HSbS$_{2}$ (C2/m)
functional: BLYP+D3
volume of the unit cell: 367.3 Å³
number of formula units Z: 4

rubidium lead bismuth oxide (RbPbBiO$_{3}$) (P2$_{1}$/m)
functional: r2SCAN
volume of the unit cell (12 atoms): 247.1 Å³

Ga$_{3}$AlBAs$_{5}$ (R3m)
functional: r2SCAN
volume of the unit cell (hexagonal axes): 630.5 Å³
number of formula units Z: 3

Pt$_{4}$Cd$_{3}$Al intermetallic (I4/mmm)
functional: SevenNet-0 (machine-learned potential)
volume of the unit cell (16 atoms): 271.2 Å³